Computed values

formula, symmetry, functional, remark, result
Na2PbMnP2O8, P-3m1, HLE16, another spin order may be lower, total spin moment per formula unit 5.00 μB
UPt4B, P6/mmm, hybrid DFT (HSE06), "doubtful: the cells may be in different spin or electronic states, so their differences needn't come from the stated change; another spin order may be lower", total spin moment 2.10 μB/formula unit
Li4Mn3FeAs4O16, Pm, DFT (PBE), not the ground state, magnetic moment per formula unit 19.00 μB
Sr2Ag2Sn3, Cmcm, r²SCAN+rVV10, -, magnetic moment 0.00 μB per formula unit